Simulation summary

Formula & Space group & Theory & Result \\
\hline
Sr$_3$Zn$_3$In & No. 12 & r2SCAN meta-GGA & shortest Zn–Zn distance 2.55 angstrom; nearest-neighbour bond length d(Zn–In) 2.80 angstrom; nearest-neighbour bond length d(Sr–Zn) 3.28 angstrom \\
ScMn3Rh4 & Im-3m & r2SCAN meta-GGA & nearest-neighbour bond length d(Mn–Rh) 2.66 angstrom; nearest-neighbour bond length d(Sc–Rh) 2.66 angstrom \\
Rb4Ce3NpS8 & R-3m & r²SCAN+rVV10 & nearest-neighbour bond length d(Np–S) 2.84 angstrom; nearest-neighbour bond length d(Ce–S) 2.87 angstrom; nearest-neighbour bond length d(Rb–S) 3.34 angstrom \\
Sc$_3$CuSi$_3$ & No. 12 & r2SCAN meta-GGA & nearest-neighbour bond length d(Cu–Si) 2.34 angstrom; shortest Si–Si distance 2.42 angstrom; nearest-neighbour bond length d(Sc–Si) 2.73 angstrom \\
Na$_3$LiCrSbO$_6$ & No. 5 & r²SCAN+U & nearest-neighbour bond length d(Sb–O) 2.01 angstrom; nearest-neighbour bond length d(Cr–O) 2.03 angstrom; nearest-neighbour bond length d(Li–O) 2.16 angstrom; nearest-neighbour bond length d(Na–O) 2.28 angstrom \\
SrZn$_4$ & No. 63 & r2SCAN meta-GGA & shortest Zn–Zn distance 2.55 angstrom; nearest-neighbour bond length d(Sr–Zn) 3.28 angstrom \\
Tl2Pu3TeO12 & C2 & r2SCAN meta-GGA & nearest-neighbour bond length d(Te–O) 1.91 angstrom; nearest-neighbour bond length d(Pu–O) 1.98 angstrom; nearest-neighbour bond length d(Tl–O) 2.71 angstrom \\
RbCaBiI$_6$ & No. 149 & r²SCAN+rVV10 & nearest-neighbour bond length d(Bi–I) 3.09 angstrom; nearest-neighbour bond length d(Ca–I) 3.12 angstrom; nearest-neighbour bond length d(Rb–I) 3.58 angstrom \\
vanadium ditelluride & No. 12 & r²SCAN+rVV10 & nearest-neighbour bond length d(V–Te) 2.68 angstrom \\
SrMg$_2$Au$_2$ & No. 123 & r2SCAN meta-GGA & nearest-neighbour bond length d(Mg–Au) 2.80 angstrom; nearest-neighbour bond length d(Sr–Au) 3.36 angstrom \\
Pt$_2$Cu & No. 63 & r2SCAN meta-GGA & nearest-neighbour bond length d(Pt–Cu) 2.65 angstrom \\
InSn$_4$Se$_5$ & No. 71 & r²SCAN+rVV10 & nearest-neighbour bond length d(In–Se) 2.96 angstrom; nearest-neighbour bond length d(Sn–Se) 2.97 angstrom \\
Na2Am(CO3)(PO4) & P21/m & r2SCAN meta-GGA & nearest-neighbour bond length d(C–O) 1.25 angstrom; nearest-neighbour bond length d(P–O) 1.53 angstrom; nearest-neighbour bond length d(Na–O) 2.29 angstrom; nearest-neighbour bond length d(Am–O) 2.38 angstrom \\
MgIr$_2$Sn & No. 123 & r2SCAN meta-GGA & nearest-neighbour bond length d(Ir–Sn) 2.74 angstrom; nearest-neighbour bond length d(Mg–Ir) 2.75 angstrom \\
Mn$_6$FeIr & No. 123 & r2SCAN meta-GGA & nearest-neighbour bond length d(Mn–Fe) 2.66 angstrom; nearest-neighbour bond length d(Mn–Ir) 2.66 angstrom; shortest Mn–Mn distance 2.66 angstrom \\
Gd$_2$PbAt$_2$ & No. 164 & r²SCAN+rVV10 & nearest-neighbour bond length d(Gd–Pb) 3.09 angstrom; nearest-neighbour bond length d(Gd–At) 3.29 angstrom \\
Sc$_6$GaS$_4$ & No. 63 & r2SCAN meta-GGA & nearest-neighbour bond length d(Sc–S) 2.51 angstrom; nearest-neighbour bond length d(Sc–Ga) 2.77 angstrom \\
Ni3Ir2Cu & Fddd & r2SCAN meta-GGA & nearest-neighbour bond length d(Ni–Ir) 2.53 angstrom; nearest-neighbour bond length d(Ni–Cu) 2.57 angstrom \\
K3In(IO3)6 & P-1 & r2SCAN meta-GGA & nearest-neighbour bond length d(I–O) 1.79 angstrom; nearest-neighbour bond length d(In–O) 2.14 angstrom; nearest-neighbour bond length d(K–O) 2.69 angstrom \\
ordered Zr$_{1.5}$Ti$_{0.5}$Pd & No. 65 & r2SCAN meta-GGA & nearest-neighbour bond length d(Zr–Pd) 2.78 angstrom; nearest-neighbour bond length d(Zr–Ti) 2.87 angstrom \\
Cu$_2$ZrTe$_3$ & No. 11 & r²SCAN+rVV10 & nearest-neighbour bond length d(Cu–Te) 2.62 angstrom; nearest-neighbour bond length d(Zr–Te) 2.73 angstrom \\
manganese metasilicate & No. 60 & r²SCAN+U & nearest-neighbour bond length d(Si–O) 1.60 angstrom; nearest-neighbour bond length d(Mn–O) 2.08 angstrom \\
La$_8$Sb$_3$Te$_4$S & No. 166 & r²SCAN+rVV10 & nearest-neighbour bond length d(La–S) 3.06 angstrom; nearest-neighbour bond length d(La–Sb) 3.18 angstrom; nearest-neighbour bond length d(La–Te) 3.24 angstrom \\
Sc3Ni7B2 & R-3m & r2SCAN meta-GGA & nearest-neighbour bond length d(Ni–B) 2.01 angstrom; shortest Ni–Ni distance 2.44 angstrom; nearest-neighbour bond length d(Sc–B) 2.83 angstrom; nearest-neighbour bond length d(Sc–Ni) 2.83 angstrom \\